compound	space group	theory	unit cell volume (hexagonal axes) [Å³]	number of atoms in the cell	volume per atom [Å³]
GeSSc2	R-3m, #166	rev-vdW-DF2	229.8	12	19.15